InHfIrO6 (space group P42nm) by DFT (r2SCAN) -> In 5s orbital occupancy per atom 0.5, occupied In 5s band center relative to the valence band maximum -5.78 eV, In 5p orbital occupancy per atom 0.7, occupied In 5p band center relative to the valence band maximum -4.47 eV, Hf 5d orbital occupancy per atom 1.6, occupied Hf 5d band center relative to the valence band maximum -4.25 eV
intermetallic Cu₂AuGa₂ (space group C2/m) by DFT (r2SCAN) -> Ga 4p orbital occupancy per atom 2.4, band center ε_4p − EF of occupied Ga states -3.96 eV
Zr3Rh2In3 (space group P-62m) by DFT (r2SCAN) -> Zr 4d orbital occupancy per atom 3.0, band center ε_4d − EF of occupied Zr states -2.37 eV, Rh 4d orbital occupancy per atom 8.3, band center ε_4d − EF of occupied Rh states -2.97 eV, In 5s orbital occupancy per atom 1.1, band center ε_5s − EF of occupied In states -6.08 eV
Mg2Pd3Si (space group Cmmm) by DFT (r2SCAN) -> Pd 4d orbital occupancy per atom 9.5, band center ε_4d − EF of occupied Pd states -3.68 eV, Si 3p orbital occupancy per atom 3.1, band center ε_3p − EF of occupied Si states -4.30 eV
barium platinum bismuth nitride Ba₂PtBiN (space group P4/mmm) by r2SCAN+rVV10 -> Bi 6p orbital occupancy per atom 4.4, band center ε_6p − EF of occupied Bi states -1.54 eV, N 2p orbital occupancy per atom 4.3, band center ε_2p − EF of occupied N states -4.49 eV
intermetallic Zr₂Ru (space group Cmcm) by DFT (r2SCAN) -> Zr 4d orbital occupancy per atom 3.0, band center ε_4d − EF of occupied Zr states -2.08 eV, Ru 4d orbital occupancy per atom 7.4, band center ε_4d − EF of occupied Ru states -2.58 eV
potassium yttrium protactinium selenide K₂Y₂PaSe₆ (space group C2/m) by r2SCAN+rVV10 -> Se 4p orbital occupancy per atom 4.7, occupied Se 4p band center relative to the valence band maximum -3.08 eV
Y2Rh4Sn3 (space group Cmce) by DFT (r2SCAN) -> Sn 5p orbital occupancy per atom 2.7, band center ε_5p − EF of occupied Sn states -3.56 eV
sodium silver mercury chloride NaAgHg₂Cl₆ (space group C2/c) by r2SCAN+rVV10 -> Ag 4d orbital occupancy per atom 9.9, occupied Ag 4d band center relative to the valence band maximum -1.71 eV, Hg 5d orbital occupancy per atom 10, occupied Hg 5d band center relative to the valence band maximum -5.98 eV, Cl 3p orbital occupancy per atom 5.6, occupied Cl 3p band center relative to the valence band maximum -2.47 eV
intermetallic Co₅Rh (space group Cmmm) by DFT (r2SCAN) -> Co 3d orbital occupancy per atom 7.7, band center ε_3d − EF of occupied Co states -2.93 eV, Rh 4d orbital occupancy per atom 8.4, band center ε_4d − EF of occupied Rh states -3.24 eV
V₄AuGeN₂ (space group P6̄m2) by DFT (r2SCAN) -> V 3d orbital occupancy per atom 3.8, band center ε_3d − EF of occupied V states -2.59 eV, Au 5d orbital occupancy per atom 9.6, band center ε_5d − EF of occupied Au states -4.79 eV, Ge 4s orbital occupancy per atom 1.5, band center ε_4s − EF of occupied Ge states -9.20 eV
C₁₂H₁₂Cl₂N₂Pt (space group C2/c) by r2SCAN+rVV10 -> C 2p orbital occupancy per atom 2.8, occupied C 2p band center relative to the valence band maximum -5.16 eV, Cl 3p orbital occupancy per atom 5.5, occupied Cl 3p band center relative to the valence band maximum -1.95 eV
yttrium manganese rhodium germanide YMnRhGe₂ (space group I4̄m2) by DFT (r2SCAN) -> Y 4d orbital occupancy per atom 2.1, band center ε_4d − EF of occupied Y states -2.69 eV, Mn 3d orbital occupancy per atom 5.6, band center ε_3d − EF of occupied Mn states -3.06 eV, Rh 4d orbital occupancy per atom 8.4, band center ε_4d − EF of occupied Rh states -2.87 eV
intermetallic Sr₄IrIn (space group C2/c) by DFT (r2SCAN) -> Ir 5d orbital occupancy per atom 8.8, band center ε_5d − EF of occupied Ir states -1.94 eV, In 5s orbital occupancy per atom 1.7, band center ε_5s − EF of occupied In states -5.14 eV, In 5p orbital occupancy per atom 3.4, band center ε_5p − EF of occupied In states -0.94 eV
Y₄GaTe₂S (space group P2/m) by r2SCAN+rVV10 -> Y 4d orbital occupancy per atom 2.1, band center ε_4d − EF of occupied Y states -2.96 eV, Ga 4s orbital occupancy per atom 1.2, band center ε_4s − EF of occupied Ga states -6.17 eV, Ga 4p orbital occupancy per atom 2.6, band center ε_4p − EF of occupied Ga states -1.27 eV
CsCe₂(PO₄)₃ (space group R3̄c) by DFT (r2SCAN) -> Cs 5p orbital occupancy per atom 6.0, occupied Cs 5p band center relative to the valence band maximum -5.67 eV, Ce 5d orbital occupancy per atom 1.4, occupied Ce 5d band center relative to the valence band maximum -3.49 eV, Ce 4f orbital occupancy per atom 0.8, occupied Ce 4f band center relative to the valence band maximum -1.56 eV
Zr2Pd9Ag (space group P4/mmm) by DFT (r2SCAN) -> Zr 4d orbital occupancy per atom 2.7, band center ε_4d − EF of occupied Zr states -3.09 eV, Pd 4d orbital occupancy per atom 9.3, band center ε_4d − EF of occupied Pd states -2.76 eV, Ag 4d orbital occupancy per atom 9.8, band center ε_4d − EF of occupied Ag states -4.13 eV
La2ScPt3Ga4 (space group P-4m2) by DFT (r2SCAN) -> Pt 5d orbital occupancy per atom 8.9, band center ε_5d − EF of occupied Pt states -3.52 eV, Ga 4s orbital occupancy per atom 1.2, band center ε_4s − EF of occupied Ga states -6.55 eV, Ga 4p orbital occupancy per atom 2.2, band center ε_4p − EF of occupied Ga states -2.69 eV
C₂₀H₁₃BrO₅ (space group P1̄) by r2SCAN+rVV10 -> C 2p orbital occupancy per atom 2.6, occupied C 2p band center relative to the valence band maximum -5.08 eV, H 1s orbital occupancy per atom 0.7, occupied H 1s band center relative to the valence band maximum -5.45 eV, O 2p orbital occupancy per atom 4.4, occupied O 2p band center relative to the valence band maximum -3.66 eV
LaIrZnGe2 (space group I-4m2) by DFT (r2SCAN) -> Zn 3d orbital occupancy per atom 9.9, band center ε_3d − EF of occupied Zn states -7.67 eV, Ge 4s orbital occupancy per atom 1.4, band center ε_4s − EF of occupied Ge states -9.21 eV, Ge 4p orbital occupancy per atom 3.1, band center ε_4p − EF of occupied Ge states -3.47 eV
intermetallic BaYbZn₂Sn₂ (space group P3̄m1) by DFT (r2SCAN) -> Zn 3d orbital occupancy per atom 10, band center ε_3d − EF of occupied Zn states -7.73 eV, Sn 5s orbital occupancy per atom 1.5, band center ε_5s − EF of occupied Sn states -7.52 eV, Sn 5p orbital occupancy per atom 3.7, band center ε_5p − EF of occupied Sn states -2.25 eV
C₁₁H₁₀Br₂N₄ (space group C2/c) by r2SCAN+rVV10 -> Br 4p orbital occupancy per atom 5.0, occupied Br 4p band center relative to the valence band maximum -2.80 eV
intermetallic IrPtAg (space group P4/nmm) by DFT (r2SCAN) -> Ir 5d orbital occupancy per atom 7.8, band center ε_5d − EF of occupied Ir states -3.88 eV, Pt 5d orbital occupancy per atom 9.0, band center ε_5d − EF of occupied Pt states -3.36 eV, Ag 4d orbital occupancy per atom 9.9, band center ε_4d − EF of occupied Ag states -4.59 eV
thallium iron iridium oxide TlFeIrO₆ (space group P312) by r2SCAN+U -> Tl 6s orbital occupancy per atom 0.8, occupied Tl 6s band center relative to the valence band maximum -5.97 eV, Tl 6p orbital occupancy per atom 0.6, occupied Tl 6p band center relative to the valence band maximum -4.36 eV, Fe 3d orbital occupancy per atom 5.6, occupied Fe 3d band center relative to the valence band maximum -6.08 eV
strontium nickel copper arsenide Sr₂Ni₃CuAs₄ (space group P4̄m2) by DFT (r2SCAN) -> Ni 3d orbital occupancy per atom 8.9, band center ε_3d − EF of occupied Ni states -1.87 eV, Cu 3d orbital occupancy per atom 9.8, band center ε_3d − EF of occupied Cu states -3.13 eV, As 4s orbital occupancy per atom 1.7, band center ε_4s − EF of occupied As states -11.38 eV
intermetallic ZrRhIrIn (space group I4̄m2) by DFT (r2SCAN) -> Zr 4d orbital occupancy per atom 2.9, band center ε_4d − EF of occupied Zr states -3.17 eV, Rh 4d orbital occupancy per atom 8.4, band center ε_4d − EF of occupied Rh states -2.75 eV, Ir 5d orbital occupancy per atom 8.0, band center ε_5d − EF of occupied Ir states -2.97 eV
C₁₁H₁₆O₅ (space group P1̄) by r2SCAN+rVV10 -> C 2p orbital occupancy per atom 2.7, occupied C 2p band center relative to the valence band maximum -5.00 eV, H 1s orbital occupancy per atom 0.7, occupied H 1s band center relative to the valence band maximum -4.83 eV, O 2p orbital occupancy per atom 4.4, occupied O 2p band center relative to the valence band maximum -3.65 eV
intermetallic Ag₂Au₃In₂ (space group C2/m) by DFT (r2SCAN) -> Ag 4d orbital occupancy per atom 9.8, band center ε_4d − EF of occupied Ag states -4.83 eV, Au 5d orbital occupancy per atom 9.7, band center ε_5d − EF of occupied Au states -4.75 eV, In 5s orbital occupancy per atom 1.4, band center ε_5s − EF of occupied In states -5.71 eV
thallium strontium neptunium fluoride Tl₂SrNpF₈ (space group Pmmm) by r2SCAN+U -> Tl 6s orbital occupancy per atom 1.9, occupied Tl 6s band center relative to the valence band maximum -2.31 eV, Tl 6p orbital occupancy per atom 0.4, occupied Tl 6p band center relative to the valence band maximum -3.50 eV, Np 6d orbital occupancy per atom 1.1, occupied Np 6d band center relative to the valence band maximum -4.76 eV
CsGdMnSe3 (space group Cmcm) by r2SCAN+rVV10 -> Cs 5p orbital occupancy per atom 6.0, occupied Cs 5p band center relative to the valence band maximum -7.98 eV, Gd 5d orbital occupancy per atom 1.9, Gd 4f orbital occupancy per atom 7.1, occupied Gd 4f band center relative to the valence band maximum -4.49 eV, Mn 3d orbital occupancy per atom 5.4
La6TcI10 (space group P-1) by r2SCAN+rVV10 -> La 5d orbital occupancy per atom 2.0, occupied La 5d band center relative to the valence band maximum -2.66 eV, La 4f orbital occupancy per atom 0.2, occupied La 4f band center relative to the valence band maximum -2.01 eV, Tc 4d orbital occupancy per atom 6.2, occupied Tc 4d band center relative to the valence band maximum -1.37 eV
Pb3TiO5 (space group P21) by DFT (r2SCAN) -> Pb 6s orbital occupancy per atom 1.7, occupied Pb 6s band center relative to the valence band maximum -5.72 eV, Pb 6p orbital occupancy per atom 1.1, occupied Pb 6p band center relative to the valence band maximum -2.72 eV, Ti 3d orbital occupancy per atom 2.1, occupied Ti 3d band center relative to the valence band maximum -2.90 eV